Computed values

- ScHf2As in Cmcm: MACE-MPA-0 (machine-learned potential) unit-cell volume (16 atoms) 327.2 Å³, volume per atom 20.45 Å³
- Lu3NiGa5 in P-62m: MS2 unit-cell volume 158.5 Å³, number of atoms in the cell 9, volume per atom 17.61 Å³
- ZnIn2 in I4/mcm: r2SCAN unit-cell volume (12 atoms) 264.9 Å³
- CH6F6N3P in R-3m: r2SCAN+D4 unit-cell volume (hexagonal axes) 924.3 Å³, number of atoms in the cell 102, volume per atom 9.062 Å³
- Pt7Ag2 in P-31m: r2SCAN unit-cell volume (Z = 1) 140.3 Å³
- ZrHfGaC in P3m1: PBEsol unit-cell volume (16 atoms) 260.1 Å³, volume per atom 16.25 Å³
- KZn2 in Fd-3m: SevenNet-0 (machine-learned potential) unit-cell volume (24 atoms) 571.9 Å³, volume per atom 23.83 Å³
- Ba3Zr3In2C2 in P-4m2: rev-vdW-DF2 unit-cell volume 263.9 Å³, number of formula units Z 1, volume per atom 26.39 Å³
- BiPtAlO6 in P-31c: r2SCAN unit-cell volume (Z = 2) 199.4 Å³
- alpha-VIr in Cmmm: OFR2 unit-cell volume (Z = 4) 107.5 Å³, volume per atom 13.44 Å³
- Pd5Ge in C2/m: r2SCAN unit-cell volume 358.6 Å³, number of formula units Z 4
- Sn5Ge6C in Pm: PBEsol unit-cell volume 301.1 Å³, number of formula units Z 1
- Hf2ZrS6 in C2/m: PET-OMat-S+D3(BJ) (machine-learned potential) unit-cell volume (18 atoms) 388.8 Å³
- rutile-type PdF2 in P42/mnm: r2SCAN unit-cell volume (6 atoms) 80.85 Å³
- TaO2Br (tantalum dioxide bromide) in P4/mmm: PBEsol unit-cell volume 77.39 Å³, number of atoms in the cell 4
- CaCdHg6S8 in P-42m: r2SCAN unit-cell volume 426.5 Å³, number of atoms in the cell 16, volume per atom 26.66 Å³
- FrNaPbF6 in P312: r2SCAN unit-cell volume (9 atoms) 198.6 Å³
- HfNbTi2O8 in Cmm2: PBEsol unit-cell volume 269.2 Å³, number of formula units Z 2
- CdZnTe2 in P3m1: CHGNet 0.3.0+D3(BJ) (machine-learned potential) unit-cell volume 124.6 Å³, number of formula units Z 1, volume per atom 31.15 Å³
- SiO2 (silicon(IV) oxide) in P2_13: non-SCC DFTB (tight binding) unit-cell volume 339.0 Å³, number of atoms in the cell 24
- Y2AsSb in R-3m: r2SCAN unit-cell volume (hexagonal axes) 326.6 Å³, number of formula units Z 3
- Ag2CuAl2 in Immm: SevenNet-l3i5 (machine-learned potential) unit-cell volume (10 atoms) 158.6 Å³
- Sc3CuGa2 in P-3m1: r2SCAN unit-cell volume (Z = 2) 217.8 Å³
- In3Al2AsSb4 in R3m: HSE06 unit-cell volume (hexagonal axes) 940.1 Å³, number of formula units Z 3
- orthorhombic calcium titanium trioxide: BEEF-vdW unit-cell volume 231.1 Å³, number of formula units Z 4, volume per atom 11.55 Å³
- ordered Hf0.5Ti0.5SiO4 in I-4m2: PET-OMat-S (machine-learned potential) unit-cell volume 252.1 Å³, number of atoms in the cell 24
- TaW in Pm: PET-OMat-S (machine-learned potential) unit-cell volume 102.6 Å³, number of formula units Z 3
- Cs5F4I in C2/m: r2SCAN unit-cell volume 681.7 Å³, number of atoms in the cell 20, volume per atom 34.09 Å³
- RbLiTeI6 in P312: HSE06 unit-cell volume (9 atoms) 420.2 Å³, volume per atom 46.69 Å³
- δ-dinickel silicide: SevenNet-l3i5 (machine-learned potential) unit-cell volume (12 atoms) 131.7 Å³
- cubic boron nitride: MACE-MPA-0 (machine-learned potential) unit-cell volume (8 atoms) 48.04 Å³
- NpCoB4 in I4/mmm: r2SCAN unit-cell volume (Z = 8) 479.0 Å³, volume per atom 9.980 Å³